Simulation summary

We ran r²SCAN on tetragonal SnSi2As4 (space group P-42m, No. 111) (temp. 300 K) and found that its phonon thermal conductivity (κph) is 12 W/m-K, its lattice thermal conductivity κ_pure of isotopically pure material is 13 W/m-K, its lattice thermal conductivity of a polycrystal with 100 nm grains is 6.5 W/m-K, its phonon thermal diffusivity is 7.8 mm²/s, its constant-volume volumetric heat capacity ρc_v is 1.58 MJ/(m³ K) and its anharmonic linewidth/frequency (heat-capacity-weighted, %) is 0.56. We ran r²SCAN on tetragonal strontium scandium oxide Sr3Sc2O6 (space group I4/mmm, No. 139) and found that its energy separation between the two highest valence bands is 0.11 eV.